At the r²SCAN+rVV10 level, C₁₂H₁₆O₃S in P2₁, monoclinic shows a convex hull distance ΔE_hull of 191 meV per atom, a cohesive energy (E_coh) of 4.63 eV/atom and a D_calc of 1.43 g/cm^3.
At the r2SCAN level, the (102) SrB₂O₄ surface in Pbcn, orthorhombic (terminated by half a layer of O over half a layer of B₂O₂, half a layer of SrO₂, half a layer of B₂O₂, half a layer of O and Sr) shows a surface relaxation Δz of the outer O atoms (relative to the slab center, outward positive) of -0.23 Å.
According to r²SCAN+rVV10, Mg₂HgAs₂ in Ibca, orthorhombic has a net spin moment of 0.00 μB per atom.
According to r2SCAN, NiGaSi in P4/nmm, tetragonal has a Drude plasma energy ħΩ_p of 7.20 eV, an rms Fermi velocity ⟨v_F²⟩^(1/2) of 9.68 ×10⁵ m/s, a ρλ of 9.65 ×10⁻¹⁶ Ω m², an ωp,min of 6.55 eV, a largest intraband plasma frequency of 7.50 eV and a ρλ along the most favorable axis of 8.88 ×10⁻¹⁶ Ω m².